## BaLiP (P6₃/mmc)
perturbation theory for the dielectric response (r2SCAN) results
high-frequency dielectric constant ε_∞ used in the polaron model: 7.47

## B2 thallium bromide
r2SCAN results
high-frequency dielectric constant ε_∞ used in the polaron model: 5.45
ε_static (polaron model input): 56.4
mean longitudinal optical phonon energy ħω_LO: 13 meV